Computed values

Ag in Fm-3m / EAM (force field) / volume of the unit cell (4 atoms) 68.40 Å³ / volume per atom 17.10 Å³
Y2GeSiO7 in Cm / DFT-PBE / volume of the unit cell 305.6 Å³ / number of atoms in the cell 22
EuPtBr6 in C2/c / r2SCAN+rVV10 / volume of the unit cell 912.0 Å³ / number of formula units Z 4
stannite Cu2CdSiTe4 / PET-OMat-S (machine-learned potential) / volume of the unit cell (16 atoms) 458.7 Å³
ScIn(BO3)2 in R-3 / DFT (r2SCAN) / volume of the unit cell (hexagonal axes) 307.5 Å³ / number of atoms in the cell 30
CsKIn2F6 in R3 / DFT-PBEsol / volume of the unit cell (hexagonal axes) 581.7 Å³ / number of formula units Z 3
Ag2S in Cmcm / HSEsol / volume of the unit cell (12 atoms) 245.8 Å³
HgTa2S4 in Pmm2 / r2SCAN+rVV10 / volume of the unit cell 152.8 Å³ / number of atoms in the cell 7
NbRe in Cmme / vdW-DF / volume of the unit cell (Z = 4) 135.0 Å³ / volume per atom 16.88 Å³
α-SnWO4 / r2SCAN+rVV10 / volume of the unit cell 325.0 Å³ / number of atoms in the cell 24 / volume per atom 13.54 Å³
KCoZrS3 in Cmcm / DFT (r2SCAN) / volume of the unit cell (24 atoms) 516.7 Å³
Ba2SrMnO6 in Fm-3m / CHGNet 0.3.0 (machine-learned potential) / volume of the unit cell (40 atoms) 638.6 Å³